Calculated properties

CaTiF₆ in Fm-3m, #225 | DFT-r2SCAN | unit cell volume: 559.7 Å³ | number of formula units Z: 4 | volume per atom: 17.49 Å³
Fe(OH)₂Cl·H₂O in P1, #1 | DFT-r2SCAN | volume of the unit cell (Z = 1): 100.6 Å³
B₂CSe in I-42d, #122 | DFT-r2SCAN | cell volume V (16 atoms): 157.7 Å³
RbVWO6 in P312 | DFT-r2SCAN | cell volume V (Z = 1): 140.6 Å³